Simulation summary

crystal, space group, system, observed, method, work function [eV]
57R-silicon carbide(01-12) slab, -, "terminated by C (out of Si4C4), with SiC (out of Si3C3), a half-occupied layer of Si4C4, a half-occupied layer of Si4C4, Si4C4, Si3C3 (out of Si4C4) and Si3C3 beneath", "SiC (6H, P63mc): work function = 4.7 eV (300 K, n-type)", r²SCAN, 4.84
Hf2GaN(10-10) slab, No. 194, d_slab = 5.5 Å, -, r2SCAN+SOC, 4.24
TiAuAl, -, "(11-20)-oriented film, thickness ≈ 9 Å, In substituted for the outermost Al", -, r²SCAN, 4.52
ScHg2Sn(111) slab, No. 123, -, -, r2SCAN+rVV10, 4.29